Calculated properties

| crystal | symmetry | theory | result |
|---|---|---|---|
| monoclinic Ni2Pt4Cu3 intermetallic | #12 | DFT (r2SCAN) | mean Bader charge (Ni) 0.42 e; mean Bader charge (Pt) -0.45 e; mean Bader charge (Cu) 0.32 e |
| monoclinic NaGa2UI8 (sodium gallium uranium iodide) | #10 | r2SCAN+U | electrons per atom (filled shells, I 5p) 5.2; band centre from the Fermi level (filled shells, I 5p) -2.27 eV |